tetragonal MoPd3Zn2 (P4/mmm) by GAM => volume of the unit cell (Z = 1) 90.26 Å³, volume per atom 15.04 Å³
half-Heusler LuPdBi by r²SCAN => cell volume V 289.5 Å³, number of formula units Z 4
Cu3SiSe4 (I-42m) by r²SCAN => conventional cell volume (16 atoms) 328.2 Å³, volume per atom 20.51 Å³
rhombohedral HgZnSeTe (R3m) by Stillinger-Weber (force field) => cell volume (hexagonal axes) 338.7 Å³, number of formula units Z 3
Ta5Nb4 (Fmmm) by HSE => unit cell volume 647.5 Å³, number of atoms in the cell 36
Y2Co3Al14 (P63/mmc) by r²SCAN => cell volume V 590.1 Å³, number of atoms in the cell 38, volume per atom 15.53 Å³
TiNiGe half-Heusler by rSCAN => conventional cell volume 176.7 Å³, number of formula units Z 4, volume per atom 14.73 Å³
K4ZnBi2 (R-3m) by r²SCAN => volume of the conventional unit cell (hexagonal axes) 941.7 Å³, number of atoms in the cell 21
CdI2-type NiO2 by MACE-MPA-0+D3(BJ) (machine-learned potential) (remark: doubtful: it relaxed to a cell whose proportions differ from the given one's by over 8%) => cell volume V (Z = 1) 33.17 Å³, volume per atom 11.06 Å³
NaTiF5 (C2/c) by r²SCAN => conventional cell volume (Z = 4) 405.2 Å³
triclinic ordered Pt5Se0.5S3.5 (P1) by PET-MAD-S 1.6 (machine-learned potential) => unit-cell volume 308.3 Å³, number of atoms in the cell 18, volume per atom 17.13 Å³
rhombohedral BePb4S5 (R-3m) by GGA-PBEsol => unit cell volume (hexagonal axes, 30 atoms) 681.0 Å³, volume per atom 22.70 Å³
tetragonal CaScTaIr2 (I-4m2) by r²SCAN => unit cell volume (10 atoms) 209.1 Å³
orthorhombic Cr3B4 (Immm) by rVV10 => conventional cell volume (14 atoms) 112.4 Å³
orthorhombic Pb2ZrSiO6 (Amm2) by r²SCAN => cell volume V (20 atoms) 268.7 Å³, volume per atom 13.44 Å³
tetragonal ordered Hg0.5Zn0.5S (I-42d) by r²SCAN+rVV10 => unit cell volume 354.9 Å³, number of atoms in the cell 16, volume per atom 22.18 Å³
monoclinic Cd4S3Se (Pm) by Stillinger-Weber (force field) => conventional cell volume 408.4 Å³, number of formula units Z 2
TaZrWMo (P4mm) by r²SCAN => unit cell volume 70.64 Å³, number of formula units Z 1, volume per atom 17.66 Å³
tetragonal Nb2Se (P4/nmm) by SCAN+rVV10 => unit cell volume 113.3 Å³, number of atoms in the cell 6, volume per atom 18.89 Å³
KNaSiF6 (Pna21) by r²SCAN => unit-cell volume 489.2 Å³, number of atoms in the cell 36
orthorhombic Zr3O3N2 (Cmcm) by r²SCAN => volume of the conventional unit cell 458.6 Å³, number of atoms in the cell 32
monoclinic Mg2Pt2Ga (C2/c) by r²SCAN => cell volume (Z = 4) 350.4 Å³
trigonal CuAgNiSn2 (P3m1) by GGA-PBEsol => unit cell volume (5 atoms) 86.31 Å³, volume per atom 17.26 Å³
orthorhombic Ba2GaTeS5 (Cmc21) by r²SCAN+rVV10 => unit-cell volume 950.0 Å³, number of atoms in the cell 36
tetragonal PdAu6Sn (I4/mmm) by HISS+SOC => unit-cell volume (16 atoms) 278.2 Å³
RuTe2 (Pa-3) by PET-MAD-S 1.6 (machine-learned potential) => cell volume 267.3 Å³, number of formula units Z 4
cubic KBaCoH6 (F-43m) by r²SCAN => volume of the unit cell 476.3 Å³, number of atoms in the cell 36
trigonal TaMoCN (P-3m1) by GAM => cell volume V 85.12 Å³, number of formula units Z 2
monoclinic CuGaI2Br2 (C2/m) by PBE+D3(BJ) => volume of the conventional unit cell 331.8 Å³, number of atoms in the cell 12
trigonal Cs3As2Cl9 (P-3m1) by r²SCAN+rVV10 => unit cell volume 413.0 Å³, number of formula units Z 1
hexagonal RuBr3 (P63/mcm) by DFT-LDA => unit cell volume 185.0 Å³, number of formula units Z 2
tetragonal ordered Mg0.2Cd0.8Se (I-4) by r²SCAN+D4 => conventional cell volume 559.6 Å³, number of atoms in the cell 20